DFT results

DFT-r2SCAN predicts that NiBe₃₂Te₃₂ (space group R3m) has a unit cell volume (hexagonal axes, Z = 3) of 4364 Å³.

r2SCAN+U predicts that NpTlNaF₆ (space group P3̄1c) has a volume of the conventional unit cell (Z = 2) of 360.7 Å³.

DFT (LDA) gives Ag a volume of the conventional unit cell of 65.25 Å³ and a number of atoms in the cell of 4.

DFT-r2SCAN predicts that TiNa₂F₆ (space group P321) has a volume of the conventional unit cell of 369.4 Å³, a number of atoms in the cell of 27 and a volume per atom of 13.68 Å³.

revM06 gives Pb₄S₃Te (space group Cmmm) a unit cell volume of 466.6 Å³ and a number of formula units Z of 2.

r2SCAN+rVV10 predicts that VIn₂Te₄ (space group P3̄m1) has a unit cell volume (7 atoms) of 230.7 Å³.

DFT-r2SCAN predicts that AlZn₂BaSi (space group I4mm) has a conventional cell volume of 214.5 Å³ and a number of formula units Z of 2.

DFT-r2SCAN gives Hg₂CdSe₃ (space group Cmc2₁) a conventional cell volume (24 atoms) of 704.4 Å³.

SevenNet-0 (machine-learned potential) gives ZnMg₃O₄ (space group Pm3̄m) a conventional cell volume of 78.30 Å³, a number of formula units Z of 1 and a volume per atom of 9.788 Å³.

DFT-r2SCAN gives OsMgCe₂ (space group P4/mmm) a volume of the unit cell of 97.24 Å³, a number of formula units Z of 1 and a volume per atom of 24.31 Å³.

DFT-HSE06 predicts that PtLi₂H₆ (space group Fm3̄m) has a conventional cell volume of 297.6 Å³ and a number of atoms in the cell of 36.

AM05 predicts that Ge₄Si (space group R3̄m) has a cell volume V (hexagonal axes) of 675.0 Å³ and a number of atoms in the cell of 30.